Task: estimate the r2SCAN+rVV10 result for C7H16NPSi (space group P21/m).
Answer: energy above hull 166 meV/atom, cohesive energy 4.15 eV/atom and density 1.13 g/cm³

Q: What does r2SCAN+rVV10 give for Ag2PbNpCl8 (space group P-1)?
A: The nearest neighbours (Ag–Cl) is 2.49 Å, the nearest neighbours (Np–Cl) is 2.58 Å and the nearest neighbours (Pb–Cl) is 2.83 Å.

Q: What does r2SCAN meta-GGA give for Pd6Ge2Si (space group P-62m)?
A: The nearest neighbours (Pd–Si) is 2.44 Å and the nearest neighbours (Pd–Ge) is 2.49 Å.

Q: What does r2SCAN meta-GGA give for Pr5Ni19 (space group R-3m)?
A: The bulk modulus is 140 GPa.

Q: What does r2SCAN with HSE06 band edges give for a substitutional germanium impurity at the sulfur site in zinc-blende ZnS (space group F-43m)?
A: The transition level above valence band (+1/0) is 1.26 eV, the transition level below conduction band (+1/0) is 2.12 eV, the transition level above valence band (-1/-2) is 2.71 eV and the transition level below conduction band (-1/-2) is 0.66 eV.

Q: What does HSE06 hybrid DFT give for AgScS2 (space group Pnma)?
A: The calculated band gap is 2.4 eV.

Q: What does r2SCAN with spin-orbit coupling in second variation give for CaFeB (space group P4/nmm)?
A: The orbital moment of the most magnetic atom in r2SCAN is 0.037 μB.

Task: estimate the r2SCAN+rVV10 result for Cs2Ge3I8 (space group C2/m).
Answer: electrons per atom (filled shells, Cs 5p) 6.0, band centre from the valence band top (filled shells, Cs 5p) -7.90 eV, electrons per atom (filled shells, Ge 4s) 2.0, band centre from the valence band top (filled shells, Ge 4s) -6.28 eV, electrons per atom (filled shells, Ge 4p) 1.8 and electrons per atom (filled shells, I 5p) 5.3

Task: estimate the r2SCAN+U result for Nd3FeO6 (space group Cmc2_1) (T = 300 K).
Answer: lattice thermal conductivity (a) 4.1 W/(m K), lattice thermal conductivity (b) 3.6 W/(m K) and lattice thermal conductivity (c) 5.5 W/(m K)

Task: estimate the r2SCAN meta-GGA result for TiWCo6 (space group Fm-3m).
Answer: energy of formation 0.0 eV/atom

Task: estimate the r2SCAN with HSE06 band edges result for a tellurium-on-germanium antisite defect in SrGeTeO6 (space group P312) (remark: further charges may be stable).
Answer: transition level above valence band (+2/+1) 3.19 eV, transition level below conduction band (+2/+1) 1.94 eV, transition level above valence band (+1/0) 3.22 eV and transition level below conduction band (+1/0) 1.91 eV

Task: estimate the r2SCAN+U result for SrCaMnWO6 (space group F-43m).
Answer: energy above hull 95 meV/atom and density 5.99 g/cm³

Task: estimate the HSE12s result for BaTa2O6 (space group P-31m).
Answer: lowest optical phonon at the zone centre (negative if imaginary) 46.31 cm⁻¹

Q: What does r2SCAN with HSE06 band edges give for a native oxygen interstitial in Ra2In2O5 (space group Ima2) (in the growth regime where the defect forms most readily) (remark: further charges may be stable)?
A: The formation energy with Fermi level in mid gap is 0.93 eV.

Q: What does r2SCAN+rVV10 give for TbErNCl3 (space group C2/m)?
A: The mean electron mass is 1.50 m_e.

Task: estimate the r2SCAN+U result for Ag2FeInO4 (space group P-3m1).
Answer: largest spin moment within a sphere 4.03 μB